Crystal	Symmetry	Method	Result
CrF2	Pbam	r2SCANh	volume of the unit cell 160.6 Å³; number of atoms in the cell 12
Cd3HgSe4TeZn	Cm	MACE-MPA-0 (machine-learned potential)	volume of the conventional unit cell (20 atoms) 603.8 Å³
Mg2ZnCdO4	P-4m2	PET-OMat-S (machine-learned potential)	unit cell volume 106.8 Å³; number of formula units Z 1; volume per atom 13.35 Å³
DyN6Sm5	C2/m	r2SCAN	unit cell volume 380.9 Å³; number of atoms in the cell 24
CsLiO4S	F-43m	vdW-DF2	volume of the unit cell (28 atoms) 495.0 Å³
Al4C7Hf2Si2	R-3m	r2SCAN	unit cell volume (hexagonal axes) 514.8 Å³; number of formula units Z 3; volume per atom 11.44 Å³
C14H26Cu2N4O10	P-1	r2SCAN+rVV10	cell volume V 491.1 Å³; number of atoms in the cell 56
MgN2Nb2O3	Cmcm	r2SCAN	volume of the conventional unit cell (32 atoms) 401.3 Å³